alpha-Sr2VO4 by r²SCAN → cell volume V (14 atoms) 183.8 Å³
YPd6P4 (space group P-6m2) by r²SCAN → cell volume V 170.3 Å³, number of formula units Z 1
ErYCu2O2S2 (space group P4mm) by r²SCAN → cell volume V 119.6 Å³, number of formula units Z 1
MnTe (space group P63/mmc) by GGA-PBEsol → cell volume V 85.92 Å³, number of formula units Z 2
Li5Pd (space group P-62m) by LDA → cell volume V (6 atoms) 89.56 Å³
Mn3Ni3SbAs2 (space group I-4m2) by r²SCAN → cell volume V 278.6 Å³, number of formula units Z 2
K2Pu2HfSe6 (space group C2/m) by r2SCAN+rVV10 → cell volume V (22 atoms) 673.9 Å³, volume per atom 30.63 Å³
CaSn3Se2S2 (space group P4/mmm) by MACE-MPA-0+D3(BJ) (machine-learned potential) → cell volume V 202.3 Å³, number of atoms in the cell 8
Ag2Hf2NbPO10 (space group C2) by TM → cell volume V (32 atoms) 435.3 Å³
CsSmGeSe4 (space group P212121) by MS2 → cell volume V 894.3 Å³, number of atoms in the cell 28
TlPF6 (space group R-3m) by GGA-PBEsol → cell volume V (hexagonal axes, Z = 3) 361.3 Å³
rock-salt AgCl by r²SCAN → cell volume V (8 atoms) 170.6 Å³
BeTe (space group F-43m) by PET-MAD-S 1.6 (machine-learned potential) → cell volume V 181.2 Å³, number of atoms in the cell 8
ordered Cd0.75Hg0.25Te (space group P-43m) by PBEsol+D3(BJ) → cell volume V 263.4 Å³, number of atoms in the cell 8
TiNi9Sn2 (space group P4/mmm) by r²SCAN → cell volume V (12 atoms) 145.8 Å³
Sc3Pt2In (space group P4/mmm) by PET-OMat-S (machine-learned potential) → cell volume V 117.9 Å³, number of formula units Z 1
Y2BiInS6 (space group Ibca) by r²SCAN → cell volume V (80 atoms) 2049 Å³
TiMnPt2 (space group I4/mmm) by r²SCAN → cell volume V (8 atoms) 119.6 Å³, volume per atom 14.95 Å³
PdAu2Sn6 (space group C2/m) by r²SCAN → cell volume V (18 atoms) 469.3 Å³
Mo2BP (space group P63/mmc) by GGA-PBEsol → cell volume V 100.7 Å³, number of formula units Z 2
Ag3SeS2 (space group P4/mmm) by GGA-PBE → cell volume V 111.3 Å³, number of formula units Z 1
Au4TeSe (space group P4mm) by LDA → cell volume V 140.3 Å³, number of formula units Z 1
Ca2MoAgO6 (space group C2/m) by MACE-MPA-0 (machine-learned potential) → cell volume V 274.6 Å³, number of formula units Z 2, volume per atom 13.73 Å³
Sc2Rh3In (space group P-3m1) by r²SCAN → cell volume V (Z = 2) 196.7 Å³